Compound; Space group; Functional; Remark; Result
Pb3Zn2S3Te2; R3m; r2SCAN; -; "cell volume V (hexagonal axes) 754.4 Å³; number of formula units Z 3; volume per atom 25.15 Å³"
Hf5Mn4Co; No. 123; HSE06; doubtful: it relaxed to a cell whose proportions differ from the given one's by over 8%; cell volume V (Z = 1) 175.6 Å³
Mg12Cd2Zn4Ni3O21; No. 8; r2SCAN+U; -; "cell volume V (Z = 2) 816.5 Å³; volume per atom 9.720 Å³"
Rb2NaFeF6; No. 225; r2SCAN+U; -; cell volume V (40 atoms) 602.0 Å³
Pb3ZrF10; No. 62; PBE0; -; "cell volume V 828.8 Å³; number of formula units Z 4; volume per atom 14.80 Å³"
NbTi3Ge2; No. 107; PBEsol; -; "cell volume V 190.2 Å³; number of atoms in the cell 12; volume per atom 15.85 Å³"
Ni(NH3)2C2O4; No. 12; r2SCAN+rVV10; -; "cell volume V (30 atoms) 270.0 Å³; volume per atom 9.000 Å³"
B1 indium mononitride; -; LDA; -; cell volume V (8 atoms) 97.25 Å³
LaYHfSe5; No. 129; r2SCAN+rVV10; -; "cell volume V 441.0 Å³; number of formula units Z 2"
ErAlP2O8; No. 119; SevenNet-0 (machine-learned potential); -; cell volume V (Z = 2) 257.8 Å³
Ni7Pt; No. 123; PBEsol; -; cell volume V (8 atoms) 88.25 Å³
CaLi4P2; No. 166; HSE06; -; "cell volume V (hexagonal axes) 345.0 Å³; number of formula units Z 3; volume per atom 16.43 Å³"
In2SnO5; No. 63; r2SCAN; -; "cell volume V (Z = 4) 452.5 Å³; volume per atom 14.14 Å³"
W2Mo5N7; No. 187; PBE; -; "cell volume V 143.6 Å³; number of atoms in the cell 14; volume per atom 10.26 Å³"
Bi2O2(TeO3); No. 8; r2SCAN; -; cell volume V (16 atoms) 261.9 Å³
Rh3CuIn4; No. 139; r2SCAN; -; "cell volume V 264.3 Å³; number of atoms in the cell 16"